We ran r²SCAN on YPt5 [Cmmm] and found that its average Y Bader charge is 1.80 e and its average Pt Bader charge is -0.36 e.
When Cd₃HgSSe₂Te [Cm] is calculated with HSE06, the formation energy is -0.61 eV atom⁻¹.
We ran r²SCAN+rVV10 on In₃Te [R3̄m] and found that its density of states at the Fermi level is 0.38 per eV per atom.
When Cu₉SbSn₂ [C2/m] is calculated with r²SCAN+SOC, the electronic DOS in a window of about ±0.4 eV centered on the Fermi energy is 0.271 states/eV per atom.
When Ca₃CuGe₂In₃ [P6̄2m] is calculated with r²SCAN (remark: metallic, and in good metals electrons carry most of the heat), the B/G is 1.39, the longitudinal wave speed c_L is 4.52 km s⁻¹, the transverse acoustic velocity is 2.74 km s⁻¹, the average sound velocity is 3.03 km s⁻¹, the characteristic Debye temperature Θ is 318 K and the minimum lattice thermal conductivity is 0.69 W/m·K.
When Br₅CY₃ [P1̄] is calculated with r²SCAN+rVV10, the mean Y Bader volume is 15.6 Å3, the mean C Bader volume is 15.6 Å3 and the mean Br Bader volume is 36.8 Å3.
We ran HSE06 on a tellurium vacancy in t-tellurium and found that its (−/2−) level relative to the valence band maximum is 0.37 eV.
When Ti4IrAl [C2/m] is calculated with r²SCAN, the first-neighbor distance r(Ti–Ir) is 2.68 angstrom and the first-neighbor distance r(Ti–Al) is 2.75 angstrom.
When B₆Co₂HfTi [C2/m] (superlattice period 2 + 2) is calculated with PBEsol, the volume is 8.5 A^3/atom.
We ran DD-RSH-CAM on B on N's site in α-Si3N4 [P31c] (site 2a at 0 0 0.29) and found that its (−/2−) level relative to the valence band maximum is 5.67 eV and its (−/2−) level's depth below the conduction band minimum is 1.62 eV.
We ran r²SCAN+rVV10 on C₃NZr₄ [R3̄m] and found that its magnetic moment per atom is 0.00 μB/atom.
We ran r²SCAN+U shifted to the HSE06 gap on AsNiO₆Zn₂ [C2/c] and found that its refractive index at 589 nm for light polarized at 36° to a is 2.03, its refractive index at 589 nm at 31° to the c axis is 2.34 and its RI at 589 nm (along b) is 2.47.